With DFT (r2SCAN), we obtain for Ni1 Ti1 Zr4 [No. 124] a Zr–Ni nearest-neighbor distance of 2.71 Å and a NN Ti–Ti separation of 2.80 Å. Calculations on Br12 Cs4 K1 Mn3 [No. 229] with r²SCAN+U+rVV10 yield a Mn–Br nearest-neighbor distance of 2.50 Å, a K–Br nearest-neighbor distance of 2.99 Å and a Cs–Br nearest-neighbor distance of 3.88 Å. With DFT (r2SCAN), we obtain for Al2 Cu2 Hf1 Mg1 Pd2 [No. 115] a Cu–Al nearest-neighbor distance of 2.68 Å, a Hf–Pd nearest-neighbor distance of 2.68 Å, a Mg–Cu nearest-neighbor distance of 2.68 Å and a Pd–Al nearest-neighbor distance of 2.68 Å. Calculations on Ag2 In4 Sr3 [No. 12] with DFT (r2SCAN) yield an Ag–In nearest-neighbor distance of 2.87 Å, a Sr–In nearest-neighbor distance of 3.34 Å and a Sr–Ag nearest-neighbor distance of 3.37 Å. With DFT (r2SCAN), we obtain for ScMo6S8 [R-3] a Mo–S nearest-neighbor distance of 2.42 Å and a Sc–S nearest-neighbor distance of 2.53 Å. With DFT (r2SCAN), we obtain for Au1 La1 Sr1 Zn1 [No. 99] a La–Au nearest-neighbor distance of 3.18 Å, a La–Zn nearest-neighbor distance of 3.22 Å and a Sr–Au nearest-neighbor distance of 3.41 Å. With DFT (r2SCAN), we obtain for Ir5 La2 Ni5 [No. 47] a NN Ni–Ni separation of 2.45 Å, a Ni–Ir nearest-neighbor distance of 2.51 Å and a La–Ni nearest-neighbor distance of 2.97 Å. With DFT (r2SCAN), we obtain for C6 Nb2 Sc3 W1 [No. 12] a W–C nearest-neighbor distance of 2.19 Å, a Nb–C nearest-neighbor distance of 2.22 Å and a Sc–C nearest-neighbor distance of 2.30 Å. Calculations on Fe1 Ge2 O7 Y1 [No. 12] with r²SCAN+U yield a Ge–O nearest-neighbor distance of 1.72 Å, a Fe–O nearest-neighbor distance of 1.98 Å and an Y–O nearest-neighbor distance of 2.22 Å. With DFT (r2SCAN), we obtain for F6 In1 Li1 Si1 [No. 149] a Si–F nearest-neighbor distance of 1.70 Å, a Li–F nearest-neighbor distance of 2.01 Å and an In–F nearest-neighbor distance of 2.76 Å. With DFT (r2SCAN), we obtain for Li1 Mn1 Pa1 S4 [No. 74] a Li–S nearest-neighbor distance of 2.50 Å, a Mn–S nearest-neighbor distance of 2.58 Å and a Pa–S nearest-neighbor distance of 2.59 Å. Calculations on BiO2 [C2/c] with DFT (r2SCAN) yield a Bi–O nearest-neighbor distance of 2.09 Å.